DFT results

Crystal	Symmetry	Case	Theory	Result
Al3ScN4	Amm2, no. 38	at p = 2 GPa	r2SCAN meta-GGA	longest N bond length in the first coordination shell 2.055 Å; volumetric change -1.034 %
SbNSe	P21/c	-1% biaxial strain in the (001) plane	rev-vdW-DF2	longest N bond length in the first coordination shell 1.112 Å; (001) out-of-plane strain 0.631 %